GaAlSbAs (Pmm2) / SCAN / unit cell volume (4 atoms): 102.8 Å³ / volume per atom: 25.71 Å³
Cu₂CrO₄ (I4₁/amd) / r2SCAN+U / unit cell volume: 296.5 Å³ / number of atoms in the cell: 28
Cu₂CdSiSe₂S₂ (C2) / r²SCAN / unit cell volume (Z = 2): 329.9 Å³
SrMgTiPt₂ (I4̄m2) / SevenNet-l3i5 (machine-learned potential) / unit cell volume (10 atoms): 214.6 Å³ / volume per atom: 21.46 Å³
SrBe₂N₂ (P3̄m1) / r2SCAN+rVV10 / unit cell volume (Z = 1): 50.70 Å³ / volume per atom: 10.14 Å³
FeAl₂Sb₃ (P3m1) / r²SCAN / unit cell volume: 173.1 Å³ / number of atoms in the cell: 6
CaZrSe3 (P2/m) / r2SCAN+rVV10 / unit cell volume: 2177 Å³ / number of formula units Z: 16
ScGaAl₂P₄ (Pm) / PET-OMat-S+D3(BJ) (machine-learned potential) / unit cell volume: 342.4 Å³ / number of formula units Z: 2